DFT results

| Compound | Symmetry | Method | Remark | Result |
|---|---|---|---|---|
| Ti4Si3Pd | P4/mmm | PET-MAD-S 1.6 (machine-learned potential) | - | unit cell volume (8 atoms) 115.9 Å³; volume per atom 14.49 Å³ |
| Mn3 N1 Rh1 | Pm-3m | SevenNet-0 (machine-learned potential) | - | unit cell volume (5 atoms) 59.07 Å³ |
| Ni4O7 | P3m1 | r2SCAN | - | unit cell volume (Z = 1) 118.6 Å³ |
| FeB | P-6m2 | r2SCAN+rVV10 | - | unit cell volume (2 atoms) 15.96 Å³; volume per atom 7.979 Å³ |
| Mo1 P3 Ta1 W1 | P3m1 | PBEsol | - | unit cell volume (6 atoms) 87.51 Å³; volume per atom 14.59 Å³ |
| Pd5 Si3 | Cmmm | PET-OMat-S (machine-learned potential) | - | unit cell volume 232.0 Å³; number of atoms in the cell 16; volume per atom 14.50 Å³ |
| double perovskite Sr2AlTaO6 | Fm-3m | HSE06 | - | unit cell volume (Z = 4) 471.7 Å³; volume per atom 11.79 Å³ |
| C2 Ti1 V2 | Immm | HSE06 | - | unit cell volume (Z = 2) 108.1 Å³; volume per atom 10.81 Å³ |
| ordered CaTe0.2Se0.8 | I4/m | r2SCAN+rVV10 | - | unit cell volume (20 atoms) 540.6 Å³ |
| Ba1 Mg2 S3 | Immm | PET-OMat-S (machine-learned potential) | - | unit cell volume (12 atoms) 282.5 Å³; volume per atom 23.54 Å³ |
| Ca1 La1 Si2 | Cmcm | r2SCAN | - | unit cell volume (16 atoms) 397.8 Å³ |
| Se6 Sn2 Ti1 | R-3 | r2SCAN+D3(BJ) | doubtful: it relaxed to a cell whose proportions differ from the given one's by over 8% | unit cell volume (hexagonal axes) 678.0 Å³; number of formula units Z 3 |
| CrMo3Ru2 | R-3m | HSE06 | - | unit cell volume (hexagonal axes, Z = 3) 258.4 Å³; volume per atom 14.36 Å³ |
| Al2 Rh1 Ti1 | P4/mmm | PBEsol | - | unit cell volume (Z = 1) 58.19 Å³ |
| Cu1 Sn1 Zr1 | P63/mmc | r2SCAN | - | unit cell volume (6 atoms) 111.7 Å³ |
| Ta2W3CN4 | P-6m2 | BEEF-vdW | - | unit cell volume (Z = 1) 107.6 Å³ |